DFT (LDA) predicts that cubic Laves phase SrPd2 (Fd-3m) has a conventional cell volume (Z = 8) of 454.6 Å³. hybrid DFT (HSE06) gives Cd5 S4 Te2 Zn1 (P1) a unit-cell volume (Z = 1) of 328.3 Å³. DFT (r2SCAN) gives Al2 In3 N7 Sc2 (I4mm) a cell volume V of 315.1 Å³ and a number of atoms in the cell of 28. PET-MAD-S 1.6 (machine-learned potential) gives Ge6 Nb1 Ta2 (C222) a unit cell volume of 288.0 Å³ and a number of atoms in the cell of 18. PET-OMat-S (machine-learned potential) gives Sc5In3C4S4 (Cm) a unit cell volume of 512.8 Å³ and a number of atoms in the cell of 32. vdW-DF3-opt2 gives Al2 La1 Si2 (I4/mmm) a unit cell volume of 192.4 Å³, a number of atoms in the cell of 10 and a volume per atom of 19.24 Å³. DFT (r2SCAN) gives Al2 Bi1 S4 (P4/nnc) a cell volume of 693.8 Å³ and a number of atoms in the cell of 28. DFT (r2SCAN) predicts that La2 Mg1 Mo1 O6 (R-3) has a unit cell volume (hexagonal axes, Z = 3) of 376.1 Å³ and a volume per atom of 12.54 Å³.